intermetallic Ni3Bi2 in P-3m1 was studied in r²SCAN+rVV10, where its field gradient Vzz (Bi) equals 0.21 ×10²¹ V/m², its field gradient's asymmetry (Bi) equals 0.00, its quadrupole coupling size (Bi) equals 2.13 MHz and its highest NQR line (Bi) equals 0.356 MHz.
Within r²SCAN+U, Fe(TeO3)F in P21/c is found to have an elastic constant (C46) of 0.6 GPa.
Within HSE06, Sn2Te2Se in R-3m is found to have a theoretical band gap of 0.00 eV.
Within r2SCAN, intermetallic Ti2TaMo in Immm is found to have a wavelength (dip in reflectance) of 410 nm and a reflectance (dip in reflectance) of 49 %.
Within r2SCAN, barium copper phosphide (BaCuP2) in Cmcm is found to have a unscreened plasma energy of free electrons of 4.84 eV, a least unscreened plasma energy over polarisations of 0.94 eV, a lowest plasmon of 13.10 eV, a sunlight absorbed by an opaque piece of 48 %, a daylight through a 10 nm film of 51 % and a width of hyperbolic range of 1.27 eV.
Within r2SCAN, the (021) surface of Ti3GaC in Cmcm (ending in half a plane of Ti over C) is found to have a work function of 3.33 eV.
cobalt platinum arsenide (CoPtAs) in P4/nmm was studied in MACE-MPA-0 (machine-learned potential) (remark: without LO-TO splitting), where its highest zone-center phonon equals 281 cm-1.
Within HSE06, Cs4Mg3Cl10 in I4/mmm is found to have a theoretical least direct gap of 6.08 eV and a theoretical band gap with spin-orbit coupling of 5.83 eV.